Within r2SCAN+SOC, WTaC2 (space group Pmm2) is found to have a unit cell volume of 43.65 Å³, a number of atoms in the cell of 4 and a volume per atom of 10.91 Å³.
CaPd2Ge2 (space group I4/mmm) was studied in r²SCAN, where its unit cell volume (10 atoms) equals 187.5 Å³.
Within PBEsol, MgO (space group Fm-3m) is found to have a unit-cell volume (Z = 4) of 74.96 Å³ and a volume per atom of 9.370 Å³.
Within MACE-MPA-0 (machine-learned potential), Mg3Zn3Al4N8 (space group C2) is found to have a cell volume of 414.1 Å³ and a number of formula units Z of 2.
Fe2Co3Cu3 (space group P-4m2) was studied in SevenNet-0 (machine-learned potential), where its unit cell volume equals 90.92 Å³, its number of formula units Z equals 1 and its volume per atom equals 11.36 Å³.
Within vdW-DF-cx, Ca4GeS5 (space group I4) is found to have a cell volume V of 449.0 Å³ and a number of formula units Z of 2.
Within r²SCAN, ScInN2 (space group R3m) is found to have a unit-cell volume (hexagonal axes) of 180.8 Å³ and a number of formula units Z of 3.
Within PBEsol, Hg4SSeTe2 (space group C2) is found to have a volume of the unit cell of 491.4 Å³, a number of formula units Z of 2 and a volume per atom of 30.71 Å³.
CaZnBi2 (space group P4/nmm) was studied in r²SCAN, where its conventional cell volume equals 221.9 Å³, its number of formula units Z equals 2 and its volume per atom equals 27.74 Å³.
Within r2SCAN+rVV10, BaCu (space group P6_3/mmc) is found to have a conventional cell volume (Z = 4) of 278.5 Å³ and a volume per atom of 34.81 Å³.
Within MACE-MPA-0 (machine-learned potential), NbB2 (space group Pmmn) is found to have a conventional cell volume of 62.48 Å³ and a number of atoms in the cell of 6.
CuIrF7 (space group C2/m) was studied in r²SCAN, where its volume of the conventional unit cell equals 568.1 Å³ and its number of atoms in the cell equals 36.
Within MACE-MPA-0+D3(BJ) (machine-learned potential), CaAl2HfO6 (space group R32) is found to have a cell volume (hexagonal axes, 30 atoms) of 295.6 Å³.
Pb5C3Ge2 (space group R3m) was studied in PBE, where its unit cell volume (hexagonal axes) equals 718.8 Å³ and its number of atoms in the cell equals 30.
Within HSE12s, WAsO4 (space group Amm2) is found to have a unit-cell volume (12 atoms) of 184.5 Å³.
Within HISS, Ba3Nb2TiO9 (space group P-3m1) is found to have a cell volume V (15 atoms) of 197.2 Å³.
ZnGa2Se4 (space group P-42m) was studied in HSE06, where its unit cell volume (7 atoms) equals 169.8 Å³.
NiSi2 (space group I4/mmm) was studied in MACE-MPA-0 (machine-learned potential), where its unit cell volume (6 atoms) equals 73.16 Å³.
Within MACE-MPA-0 (machine-learned potential), W3MoO12 (space group P4mm) is found to have a conventional cell volume of 232.0 Å³ and a number of atoms in the cell of 16.
Within PET-OMAD-S (machine-learned potential), IrTi7 (space group Fm-3m) is found to have a conventional cell volume (32 atoms) of 508.7 Å³.
Within MACE-MPA-0 (machine-learned potential), Ta2NbWC2 (space group P3m1) is found to have a cell volume of 81.44 Å³, a number of atoms in the cell of 6 and a volume per atom of 13.57 Å³.
La4PtCTe2 (space group R-3m) was studied in r²SCAN, where its volume of the conventional unit cell (hexagonal axes) equals 698.2 Å³ and its number of atoms in the cell equals 24.
Ga2AlPAs2 (space group Cm) was studied in r²SCAN, where its unit-cell volume (12 atoms) equals 263.3 Å³.
Within MS-B86bl, ScZrRuRh (space group F-43m) is found to have a unit-cell volume (Z = 4) of 272.7 Å³.